DFT results

| compound | symmetry | functional | result |
|---|---|---|---|
| Li2ZnGe | F-43m | r2SCAN | unit cell volume 226.7 Å³; number of atoms in the cell 16; volume per atom 14.17 Å³ |
| tungsten molybdenum oxide W₃MoO₁₂ | R-3 | PET-OMAD-S (machine-learned potential) | unit cell volume (hexagonal axes) 659.6 Å³; number of formula units Z 3 |